Sc₄MnRuIn₂ (P4/mmm, #123) / r²SCAN / volume of the unit cell (8 atoms): 161.4 Å³
MgScZr₂ (Pmm2, #25) / LDA / cell volume V (Z = 1): 86.46 Å³
Sc4Ti2Si3N3 (C2/c) / r²SCAN / unit cell volume (Z = 4): 676.8 Å³
RbMn2Cr3S8 (Cm) / GGA-PBEsol / volume of the conventional unit cell: 482.9 Å³ / number of formula units Z: 2
anti-NiAs-type niobium(III) nitride / r²SCAN / unit cell volume (4 atoms): 42.61 Å³
B₅As₂Sb₃ (Imm2, #44) / GAM / unit cell volume: 324.5 Å³ / number of atoms in the cell: 20 / volume per atom: 16.23 Å³
NbGa (Cmcm, #63) / TM / unit cell volume (Z = 4): 130.3 Å³ / volume per atom: 16.29 Å³
MoPtAl2 (P4/mmm) / r²SCAN / unit cell volume: 58.37 Å³ / number of formula units Z: 1